Calculated properties

| crystal | symmetry | method | result |
|---|---|---|---|
| rhombohedral ordered In0.125Ga0.5Al0.375Sb | R3m | HSE | unit cell volume (hexagonal axes) 1432 Å³; number of atoms in the cell 48 |
| orthorhombic V2O3F | Cmcm | r2SCAN+U+rVV10 | unit cell volume 252.7 Å³; number of formula units Z 4 |
| tetragonal Pt4Ni2CoFe | I4/mmm | EAM (force field) | unit cell volume 203.6 Å³; number of formula units Z 2 |
| orthorhombic Mg2CdSe3 | Immm | r2SCAN+D3(BJ) | volume of the unit cell (12 atoms) 252.0 Å³ |
| hexagonal AuYC | P6_3/mmc | r²SCAN | conventional cell volume 99.12 Å³; number of formula units Z 2; volume per atom 16.52 Å³ |
| orthorhombic Ga3AlAs2Bi2 | Pmm2 | GGA-PBEsol | cell volume 216.1 Å³; number of formula units Z 1; volume per atom 27.01 Å³ |
| cubic TiNiLa2O6 | Fm-3m | LDA | cell volume (40 atoms) 452.1 Å³; volume per atom 11.30 Å³ |
| rhombohedral ordered MgS0.5Te0.5 | R3m | GGA-PBEsol | cell volume V (hexagonal axes) 991.0 Å³; number of atoms in the cell 36 |
| orthorhombic Al4GaAs5 | Imm2 | PET-OMat-S (machine-learned potential) | unit cell volume 472.0 Å³; number of formula units Z 2 |
| hexagonal TaZr2C | P6_3/mmc | GGA-PBEsol | unit cell volume (Z = 2) 134.6 Å³ |
| tetragonal RuW2Ti2 | I4/mmm | HSE | cell volume V 151.8 Å³; number of formula units Z 2 |
| triclinic ReRhAs2Te2 | P-1 | r2SCAN+rVV10 | cell volume 242.3 Å³; number of atoms in the cell 12 |
| Ni2In-type InCu2 | - | r²SCAN | conventional cell volume (6 atoms) 89.50 Å³ |
| orthorhombic CdHg4Te5 | Imm2 | MACE-MPA-0+D3(BJ) (machine-learned potential) | unit cell volume 706.1 Å³; number of formula units Z 2 |
| Mn7P4 | P-6m2 | r²SCAN | cell volume 138.2 Å³; number of formula units Z 1; volume per atom 12.56 Å³ |
| tetragonal CoFeMn | I4mm | MEAM (force field) | cell volume (6 atoms) 69.93 Å³ |
| trigonal Fe2MgSr3O9 | P-3m1 | GGA-PBEsol | cell volume V (Z = 1) 167.9 Å³ |
| orthorhombic PtGd | Pnma | optB88-vdW | cell volume V (Z = 4) 182.4 Å³ |
| trigonal Zr2NiTe4 | P-3m1 | r²SCAN | unit cell volume 371.8 Å³; number of atoms in the cell 14 |
| orthorhombic FeSiAsP | Pnma | r²SCAN | volume of the conventional unit cell (16 atoms) 237.0 Å³ |
| orthorhombic Al3LaCaO7 | Cmm2 | r²SCAN | cell volume V 626.9 Å³; number of atoms in the cell 48 |
| B2 YMg | - | GGA-PBEsol | unit-cell volume (2 atoms) 53.12 Å³ |
| tetragonal WHg3N4 | I-42m | PET-MAD-S 1.6 (machine-learned potential) | unit-cell volume 258.7 Å³; number of atoms in the cell 16 |
| rhombohedral gadolinium aluminate | R-3c | r²SCAN | volume of the unit cell (hexagonal axes, 30 atoms) 308.7 Å³ |
| monoclinic Sr3BaRa2Se6 | Cm | r²SCAN | unit cell volume 834.9 Å³; number of formula units Z 2; volume per atom 34.79 Å³ |
| rhombohedral GaIn4N5 | R-3m | MACE-MPA-0 (machine-learned potential) | unit-cell volume (hexagonal axes) 369.1 Å³; number of formula units Z 3; volume per atom 12.30 Å³ |
| KInS2 | P3m1 | PET-OMat-S (machine-learned potential) | cell volume V 107.8 Å³; number of formula units Z 1; volume per atom 26.96 Å³ |
| trigonal Ti3Se2Te4 | P-3m1 | r2SCAN+D3(BJ) | cell volume 226.2 Å³; number of atoms in the cell 9 |
| tetragonal cobalt digermanide | I4/mcm | r²SCAN | volume of the unit cell 164.0 Å³; number of atoms in the cell 12; volume per atom 13.67 Å³ |
| triclinic Sn2HgMgAs3P | P1 | LDA | unit-cell volume 210.1 Å³; number of formula units Z 1 |
| Ti2Co | I4/mcm | GGA-PBE | unit cell volume (Z = 4) 179.2 Å³ |
| rhombohedral BaHfB2O6 | R-3 | r²SCAN | volume of the conventional unit cell (hexagonal axes, Z = 3) 390.6 Å³ |